Crystal  Symmetry  Method  Sommerfeld coefficient γ [mJ/(mol K²)]
cubic MgTi2Ir  Fm-3m  PBEsol+DMFT  12.040